DFT results

Within PBEsol+DMFT, orthorhombic TaCo2Pd (Pmmn) is found to have an electronic heat capacity coefficient γ of 23.908 mJ/(mol K²).

monoclinic TiNb5 (C2/m) was studied in PBEsol+DMFT, where its electronic heat capacity coefficient γ equals 29.478 mJ/(mol K²).

monoclinic Mn6AlGa2B6 (C2/m) was studied in PBEsol+DMFT, where its electronic heat capacity coefficient γ equals 56.10 mJ/(mol K²).

tetragonal PdCoIn4 (P4/mmm) was studied in PBEsol+DMFT, where its electronic heat capacity coefficient γ equals 11.370 mJ/(mol K²).